Simulation summary

Calculations on Pb (Fm-3m) with LAK yield a unit cell volume of 141.1 Å³ and a number of atoms in the cell of 4.
Calculations on orthorhombic CsNaTiO$_{3}$ (Cmcm, no. 63) with HSE06 hybrid DFT yield a unit cell volume (Z = 4) of 382.8 Å³.
Calculations on fluorite-type PtGa$_{2}$ (Fm-3m, no. 225) with PET-OMat-S (machine-learned potential) yield a cell volume of 218.2 Å³, a number of atoms in the cell of 12 and a volume per atom of 18.18 Å³.
Calculations on rhombohedral Zn$_{5}$S$_{4}$Te (R3m, no. 160) with WC yield a volume of the unit cell (hexagonal axes) of 638.5 Å³ and a number of formula units Z of 3.